| formula | symmetry | case | method | remark | result |
|---|---|---|---|---|---|
| Mg11Cd6SnSe6S12 | P1 | - | HSEsol | - | theoretical band gap 1.98 eV |
| LiMgGaO3 | Imm2 | constrained to the LiMgInO3 lattice | HSE06+BSE | - | refractive index at 589 nm with excitons 2.017 |
| ZrPdNiSi2 | I-4m2 | - | HSE06 | - | elastic constant C33 291.4 GPa; elastic constant C44 85.45 GPa; Poisson's ratio (Hill average) 0.319; longitudinal speed of sound in a polycrystal 6.235 km/s; transverse speed of sound in a polycrystal 3.215 km/s; elastic Debye temperature 438.2 K |
| MgHfMn2 | P1 | - | r2SCAN | - | energy above competing phases 37 meV/atom; cohesive energy 3.74 eV/atom; states at Fermi level 0.53 per eV per atom |
| 4H-SiC with an a-Er0.5Ga0.5O0.91N0.39 overlayer | - | - | r2SCAN with hybrid band edges | a learned potential made the glass; 4f levels left out | hole barrier 1.129 eV |
| half-Heusler yttrium platinum antimonide | - | - | r2SCAN | - | bulk modulus 108 GPa |
| Fm-3m NdSb(100) on Fm-3m KCl(100), fit 2 | - | - | r2SCAN+rVV10 | - | shortest distance across 3.12 Å; interface dipole 1.12 eV |
| Al4Ti3C6 | R-3m | neutral titanium-site vacancy (V_{Ti}) (site 1 of 2), 52-site supercell | HSEsol | - | density of states within about 0.4 eV of the Fermi level 0.182 states/eV per atom |
| CaMg3SiN4 | I4_1/a | manganese at the magnesium position (Mn_{Mg}), 16f (0.02, 0.09, 0.06), growth conditions giving the lowest defect formation energy | r2SCAN with HSE06 band edges | - | formation energy with Fermi level at valence band top (charge +3) -2.64 eV; formation energy with Fermi level at valence band top (charge +2) -2.27 eV; formation energy with Fermi level at valence band top (charge -1) 3.71 eV; formation energy with Fermi level at valence band top (charge -2) 7.73 eV |
| VFeIrPt | Pmmm | - | r2SCAN | - | volume 13.8 Å³/atom |
| Cs(H3PO4)(H2PO4) | P2_1/c | - | r2SCAN | - | shear modulus 7.9 GPa; Young's modulus 20.8 GPa; Poisson ratio 0.31; density 2.72 g/cm³; hydrostatic bulk modulus 16.1 GPa; universal anisotropy index 3.5 |
| FeNiSi2 | Cm | - | r2SCAN | - | elastic constant (C11) 451 GPa; elastic constant (C12) 135 GPa; elastic constant (C13) 137 GPa; elastic constant (C22) 256 GPa; elastic constant (C23) 156 GPa; elastic constant (C33) 353 GPa |
| AlSiS3 | P-31m | - | r2SCAN+rVV10 | - | mean electron mass 0.44 m_e |
| CuPdO2 | Pmna | - | r2SCAN | - | slowest magnon speed 24 km/s |
| Pnma LaInO3(001) on Pm-3m SrZrO3(110) | - | - | r2SCAN+rVV10 with HSE06 band edges | - | valence offset (film less substrate) 0.40 eV; conduction offset (film less substrate) -0.10 eV |
| Ba2SrGeO | P4/mmm | - | r2SCAN+rVV10 | - | states at the Fermi level 0.018 per eV per atom |
| Bi6MgO8(SO4)2 | C2 | Sn on Bi's site, site 4c at 0.15 0.51 0.65 | DD-RSH-CAM | - | transition level above valence band (+1/0) 2.08 eV; transition level below conduction band (+1/0) 3.28 eV; transition level above valence band (0/-1) 2.78 eV; transition level below conduction band (0/-1) 2.58 eV |
| Ba2IrNbO6 | Fm-3m | temp. 600 K | r2SCAN | - | lattice thermal conductivity 4.4 W/(m K); isotopically pure lattice thermal conductivity 4.5 W/(m K); lattice thermal conductivity in 100 nm grains 3.5 W/(m K); lattice thermal diffusivity 1.5 mm²/s; isochoric heat capacity 2.91 MJ/(m³ K); heat capacity weighted anharmonic linewidth percent of frequency 3.6 |
| OsPt/a-ZrO2 interface | - | - | r2SCAN with HSE06 band edges | a learned potential made the glass; doubtful | hole barrier 3.11 eV |
| Sc4AsS3 | Cmmm | - | r2SCAN | - | bulk modulus 101 GPa |
| V2Mo8Al | C2/m | - | r2SCAN | - | plasma frequency 3.24 eV; rms Fermi velocity 2.96 ×10⁵ m/s; resistivity times mean free path 15.3 ×10⁻¹⁶ Ω m²; lowest plasma frequency 3.04 eV; highest plasma frequency 3.48 eV; resistivity times mean free path along best axis 13.2 ×10⁻¹⁶ Ω m² |
| Sr3CoScO6 | R-3c | - | r2SCAN+U | - | shear modulus 79.8 GPa; Young's modulus 199 GPa; Poisson ratio 0.25; density 5.36 g/cm³; hydrostatic bulk modulus 130 GPa; universal anisotropy index 0.26 |
| GeF2 | Pnma | (120) surface, ending in F over Ge | r2SCAN+rVV10 | - | surface energy 0.29 J/m2 |
| NbRh5Si | P4/mmm | - | r2SCAN | - | permittivity at 633 nm (ε1) 10; permittivity at 633 nm (ε2) 26 |